Computed values

DFT-r2SCAN predicts that MgIn$_3$ (Pm$\bar{3}$m) has an ε$_2$ at 0.5 eV excluding the intraband (Drude) term of 87, an ε$_2$ at 0.75 eV excluding the intraband (Drude) term of 159, an ε$_2$ at 1 eV excluding the intraband (Drude) term of 112, an ε$_2$ at 1.25 eV excluding the intraband (Drude) term of 46, an ε$_2$ at 1.5 eV excluding the intraband (Drude) term of 31 and an ε$_2$ at 2 eV excluding the intraband (Drude) term of 15.
DFT-r2SCAN predicts that YScPd2 (P4/mmm) has an ε$_2$ at 3 eV excluding the intraband (Drude) term of 4.5 and an ε$_2$ at 5 eV excluding the intraband (Drude) term of 9.3.
DFT-r2SCAN predicts that YMnNiSi2 (I-4m2) has an ε$_2$ at 0.5 eV excluding the intraband (Drude) term of 20, an ε$_2$ at 0.75 eV excluding the intraband (Drude) term of 28, an ε$_2$ at 1 eV excluding the intraband (Drude) term of 20, an ε$_2$ at 1.25 eV excluding the intraband (Drude) term of 16, an ε$_2$ at 1.5 eV excluding the intraband (Drude) term of 17 and an ε$_2$ at 2 eV excluding the intraband (Drude) term of 16.
DFT-r2SCAN predicts that Hf5NbRh4 (P4/mmm) has an ε$_2$ at 3 eV excluding the intraband (Drude) term of 11 and an ε$_2$ at 5 eV excluding the intraband (Drude) term of 13.
r²SCAN+rVV10 predicts that Hf2SbTe2 (R-3m) has an ε$_2$ at 0.5 eV excluding the intraband (Drude) term of 13, an ε$_2$ at 0.75 eV excluding the intraband (Drude) term of 12, an ε$_2$ at 1 eV excluding the intraband (Drude) term of 17, an ε$_2$ at 1.25 eV excluding the intraband (Drude) term of 15, an ε$_2$ at 1.5 eV excluding the intraband (Drude) term of 7.7 and an ε$_2$ at 2 eV excluding the intraband (Drude) term of 6.6.
DFT-r2SCAN predicts that LaSc$_2$Cu$_2$Ga$_2$ (R$\bar{3}$m) has an ε$_2$ at 0.5 eV excluding the intraband (Drude) term of 21, an ε$_2$ at 0.75 eV excluding the intraband (Drude) term of 29, an ε$_2$ at 1 eV excluding the intraband (Drude) term of 26, an ε$_2$ at 1.25 eV excluding the intraband (Drude) term of 33, an ε$_2$ at 1.5 eV excluding the intraband (Drude) term of 26 and an ε$_2$ at 2 eV excluding the intraband (Drude) term of 19.
DFT-r2SCAN predicts that Sr$_3$WN$_3$ (P6$_3$/m) has an ε$_2$ at 3 eV excluding the intraband (Drude) term of 4.0 and an ε$_2$ at 5 eV excluding the intraband (Drude) term of 4.5.
DFT-r2SCAN gives InSn$_4$ (Immm) an ε$_2$ at 3 eV excluding the intraband (Drude) term of 8.0 and an ε$_2$ at 5 eV excluding the intraband (Drude) term of 1.3.